rev-vdW-DF2 predicts that Bi2S2Se (space group R-3m) has a magnetic moment of 0.00 μB per formula unit.

r²SCAN predicts that PdSr4Zn (space group C2/c) has a net magnetic moment of 0.41 μB/formula unit.

r²SCAN gives PdAuBe (space group P4/mmm) a magnetic moment of 0.00 μB per formula unit.

r²SCAN predicts that MnNi3P2 (space group Pn-3m) has a net moment of 0.00 μB/formula unit.

r²SCAN0 predicts that D03 Fe3Ga has a magnetic moment of 9.0 μB per formula unit.

PBEsol+SOC gives AlCuDy (space group P-62m) (remark: other calculations of this phase find no net moment) a total spin moment per formula unit of 4.77 μB.

r²SCAN gives KNi4Sb2 (space group R-3m) a net magnetic moment of 0.00 μB per formula unit.

GGA-PBEsol predicts that HfO8TiV2 (space group C222) (remark: another spin order may be lower) has a net moment per formula unit of 1.96 μB.

r²SCAN+D4 gives Se5Y (space group Cmcm) a total magnetic moment per formula unit of 0.00 μB.

LDA gives Ag6Co (space group R-3m) (remark: another spin order may be lower) a magnetic moment per formula unit of 1.61 μB.

r²SCAN predicts that Ag2Na3NiO4 (space group Pmn2_1) has a magnetic moment of 0.00 μB/formula unit.

HSE gives AgMnInSe3 (space group P1) a magnetic moment of 0.00 μB/formula unit.

r²SCAN predicts that Co2B (space group Fddd) has a total spin moment of 2.75 μB per formula unit.

r²SCAN+D4 gives AgBi2F12 (space group P-1) a magnetic moment per formula unit of 0.00 μB.

r²SCAN predicts that SrMg3Sb2H2 (space group P-3m1) has a total spin moment per formula unit of 0.00 μB.

r²SCAN+U+rVV10 gives BaCl5MnTl (space group C2/c) a net moment per formula unit of 0.00 μB.

r²SCAN predicts that Pt4Ni3Ga (space group I4/mmm) has a net magnetic moment of 3.50 μB/formula unit.

r²SCAN predicts that AgO (space group P21/c) has a total spin moment of 0.00 μB per formula unit.

GGA-PBE predicts that CoFePtNi (space group Pmmm) has a total magnetic moment per formula unit of 5.52 μB.

r²SCAN predicts that B2Pd5 (space group C2/c) has a net moment of 0.00 μB/formula unit.

HSE06+D3 predicts that Mo3S6Se2W (space group R3m) has a net magnetic moment of 0.00 μB per formula unit.

r²SCAN gives MgO4SiZn (space group Imma) a magnetic moment per formula unit of 0.00 μB.

r²SCAN gives NH4SnI3 (space group R3m) a net magnetic moment of 0.00 μB per formula unit.

HSE gives BeSiB2O6 (space group P1) a magnetic moment per formula unit of 0.00 μB.

GGA-PBE gives InNaRb2Sb2 (space group Ibam) a magnetic moment of 0.00 μB per formula unit.

r²SCAN predicts that Fe3S (space group I-4) has a total moment μ_tot of 8.42 μB per formula unit.

r²SCAN+rVV10 gives Bi4Cd2Li3Mg2Na (space group P-42m) a total magnetic moment of 0.00 μB per formula unit.

r²SCAN gives BeI2 (beryllium diiodide) (space group Fdd2) a magnetic moment per formula unit of 0.00 μB.

r²SCAN predicts that Cu2MoO6 (space group C2/m) (remark: the magnetic order is undecided) has a magnetic moment per formula unit of 0.00 μB.

r²SCAN predicts that HgSnSr (space group P6_3mc) has a total magnetic moment of 0.00 μB per formula unit.

optB88-vdW predicts that AgO6RuTa (space group P312) has a total spin moment of 1.44 μB/formula unit.

GGA-PBE gives Li3Te4V (space group Pm-3m) (remark: another spin order may be lower) a total spin moment of 4.20 μB per formula unit.